First-principles data

[r²SCAN] AuCsSb in C2/m, No. 12: net magnetic moment μ = 0.0 μ_B/atom
[r2SCAN+rVV10] BiTlF6 in R-3, No. 148: net magnetic moment μ = 0.0 μ_B/atom